## C15 LaRu2 [Fd-3m]
SevenNet-0 (machine-learned potential) results
lowest q = 0 optical phonon frequency ν_opt (minus sign if imaginary): -68.96 1/cm

## manganese hexafluorotitanate [Fm-3m]
r²SCAN results
remark: doubtful: two programs disagree under PBEsol
lowest q = 0 optical phonon frequency ν_opt (minus sign if imaginary): -37.06 1/cm

## Au3Ag3O4 [R-3m]
GGA-PBEsol results
lowest q = 0 optical phonon frequency ν_opt (minus sign if imaginary): 59.02 1/cm

## niobium monoxide [P-6m2]
GGA-PBEsol results
lowest q = 0 optical phonon frequency ν_opt (minus sign if imaginary): 295.5 1/cm